At the r2SCAN level, carbon replacing germanium or silicon at the interface between the Ge layer and the Si0.25Ge0.75(001) substrate (at a coverage of 1.59 × 10¹⁴ atoms cm⁻²) (remark: the alloy is an ordered stand-in) shows a dopant energy on the Ge sublattice deep inside Si0.25Ge0.75, relative to the primary interface site of 0.02 eV, a dopant energy on the Si sublattice deep inside Si0.25Ge0.75, relative to the primary interface site of 0.06 eV, a substitutional impurity energy on the silicon site in the sixth atomic plane of Si0.25Ge0.75, referenced to the principal interface site of 0.05 eV, a relative energy (substituting for Si in atomic layer 3 of Si0.25Ge0.75, vs. main interface site) of 0.02 eV, an E_rel (Ge site, Si0.25Ge0.75 atomic layer 2, main interface site = 0) of 0.08 eV and an E_rel (Si site, Si0.25Ge0.75 atomic layer 2, main interface site = 0) of 0.01 eV. According to HSE06, Na as an interstitial at the interface of SiO2 on Si0.75Ge0.25(001) (1.66×10¹⁴ per cm²) (remark: energies inside the insulator are largely the cost of charging the slab; a lone dopant may differ; an idealized interface; this method failed its lab check) has an E(interstitial in Si0.75Ge0.25 bulk) − E(main interface site) of 2.08 eV and an interfacial interstitial energy relative to the main interface site of 0.00 eV. According to HSE06, Al_Ga or Al_In at the In0.25Ga0.75N/GaN(0001) interface (at a coverage of 2.85 × 10¹⁴ atoms cm⁻²) has a dopant energy on the Ga sublattice deep inside GaN, relative to the primary interface site of 0.07 eV, a relative energy E_rel at the gallium site in the 1st atomic plane of GaN (main interface site taken as zero) of 0.05 eV, an E_rel (Ga site, In0.25Ga0.75N atomic layer 2, main interface site = 0) of 0.00 eV and a dopant energy on the Ga sublattice deep inside In0.25Ga0.75N, relative to the primary interface site of -0.01 eV. According to HSE06, B_Si at the GaP/Si(001) heterointerface (at a coverage of 1.69 × 10¹⁴ atoms cm⁻²) has a relative energy when substituting for Si in the bulk-like region of Si (main interface site = 0) of 0.26 eV and an energy at the substitutional site in the second Si atomic layer relative to the main interface site of 0.00 eV. According to HSE06, In replacing Ge or Si at the interface between Si0.75Ge0.25 and the Si(001) substrate (at a coverage of 1.69 × 10¹⁴ atoms cm⁻²) (remark: the alloy is an ordered stand-in) has a relative energy when substituting for Si in the bulk-like region of Si (main interface site = 0) of 0.19 eV, a relative energy E_rel at the silicon site in the 1st atomic plane of Si0.75Ge0.25 (main interface site taken as zero) of 0.05 eV, an E_rel (Si site, Si0.75Ge0.25 atomic layer 2, main interface site = 0) of 0.00 eV and a dopant energy on the Si sublattice deep inside Si0.75Ge0.25, relative to the primary interface site of -0.04 eV. According to HSE06, N replacing Ge or Si at the interface between Si0.75Ge0.25 and the Si(001) substrate (at a coverage of 1.69 × 10¹⁴ atoms cm⁻²) (remark: another sort of site lies lower; the alloy is an ordered stand-in; a nearly equal site gives another shift) has a relative energy when substituting for Si in the bulk-like region of Si (main interface site = 0) of 0.14 eV, an interfacial interstitial energy relative to the main interface site of -0.36 eV, an E_rel (Ge site, Si0.75Ge0.25 atomic layer 2, main interface site = 0) of 0.04 eV, an E_rel (Si site, Si0.75Ge0.25 atomic layer 2, main interface site = 0) of 0.00 eV and a dopant energy on the Ge sublattice deep inside Si0.75Ge0.25, relative to the primary interface site of 0.02 eV. According to r2SCAN, NiGe(101)/Ge(111) contact with N dopant atoms on interfacial Ge sites (at a coverage of 1.79 × 10¹⁴ atoms cm⁻²) (remark: another sort of site lies lower; an idealized interface; this method failed its lab check) has an interfacial interstitial energy relative to the main interface site of -0.05 eV, a relative defect energy of X_Ni in the interface, referred to the main interface site of 0.04 eV, a dopant energy on the Ni sublattice deep inside NiGe, relative to the primary interface site of 1.10 eV and a dopant energy on the Ge sublattice deep inside NiGe, relative to the primary interface site of 1.97 eV. According to r2SCAN, Ge in place of Si at the interface of Er3Si5(0001) on Si(111) (1.3×10¹⁴ per cm²) (remark: an idealized interface; this method failed its lab check) has a relative energy when substituting for Si in the bulk-like region of Si (main interface site = 0) of 0.14 eV, an E(Si site, 6th atomic layer of Si) − E(main interface site) of 0.14 eV, a ΔE (substituting for Si in Si atomic layer 3, relative to the main interface site) of 0.16 eV, an energy at the substitutional site in the second Si atomic layer relative to the main interface site of 0.15 eV, an E(Si site, 1st atomic layer of Si) − E(main interface site) of 0.00 eV and an interfacial interstitial energy relative to the main interface site of 0.18 eV.